Pt (Fm-3m) by PBEsol + spin-orbit coupling -> London length λL 32 nm, superconducting coherence length 780 nm, renormalized Sommerfeld coefficient γ0(1 + λep) 5.9 mJ/(K² mol of formula units), total DOS at the Fermi level (both spins) 1.72 per eV per atom, ħω_p 7.6 eV, root-mean-square Fermi velocity 0.44 ×10⁶ m/s; vs lab value: Sommerfeld coefficient 6.8 mJ/(mol K²) (low-temperature calorimetry), plasma energy 5.1 eV